Simulation summary

With r²SCAN+U, we obtain for ilmenite-type NiMnO3 (R-3) a shear elastic modulus of 109 GPa, a tensile modulus of 277 GPa, a Poisson's ratio σ of 0.28, a theoretical density of 5.67 g cm⁻³, a K of 205 GPa and a universal anisotropy index (5G_V/G$_{R}$ + K$_{V}$/K$_{R}$ − 6) of 0.04.
Calculations on C$_{11}$H$_{12}$Br$_{2}$N$_{2}$Pd (P-1, #2) with HSE yield a theoretical bandgap of 2.37 eV.
With r²SCAN, we obtain for a neutral vacancy on the Y sublattice (VY) in La$_{3}$YIr$_{8}$ (R3m, #160) (Y-rich chemical potentials) a formation energy of the unrelaxed defect of 4.36 eV and a change in net magnetisation of 0.0 Bohr magnetons.
With SevenNet-l3i5 (machine-learned potential), we obtain for Co2Ge (Pnma) an E$_{f}$ of -0.18 eV atom⁻¹.
With HSE, we obtain for Ba$_{5}$Hf$_{4}$S$_{13}$ (I4/mmm, #139) a theoretical bandgap of 1.34 eV.
Calculations on La5Rh2Bi (I4/mcm) with r²SCAN yield a plasma energy of 1.99 eV, an rms electron group velocity at E$_{F}$ of 2.41 ×10⁵ m/s, a figure of merit ρ$_{0λ}$ of 32.5 ×10⁻¹⁶ Ω m², a lowest plasma frequency ω$_{p}$ of 1.53 eV, a largest principal plasma frequency of 2.18 eV and a product of resistivity and electron mean free path along the most favourable axis of 27.3 ×10⁻¹⁶ Ω m².
With r²SCAN, we obtain for Ca2ZnSi3 (Fmmm) an average QTAIM charge of Ca of 1.37 e, an average QTAIM charge of Zn of -0.39 e and an average QTAIM charge of Si of -0.78 e.
With r²SCAN, we obtain for CuAgAu2 (P4/mmm) (remark: metallic, and in good metals electrons carry most of the heat) a carrier thermal conductivity at room temperature according to the Wiedemann–Franz law of 250 W m⁻¹ K⁻¹, a bulk modulus divided by modulus of rigidity of 4.96, a longitudinal elastic wave velocity (v$_{l}$) of 3.47 km s⁻¹, a shear-wave speed c$_{s}$ of 1.38 km s⁻¹, a mean acoustic wave velocity of 1.57 km s⁻¹, a θ$_{Debye}$ of 185 K and an amorphous limit of the lattice thermal conductivity of 0.55 W m⁻¹ K⁻¹.